DFT results

- Cu2Pt (I4_1/amd): r²SCAN mean interband ε2 from 800 to 2500 nm 48
- F6O4PbZr3 (Fm-3m): r²SCAN bulk over shear modulus 2.38, longitudinal sound speed 6.39 km/s, transverse sound speed 3.31 km/s, mean sound speed 3.71 km/s, Debye temperature 486 K, minimum lattice thermal conductivity 1.4 W/(m K)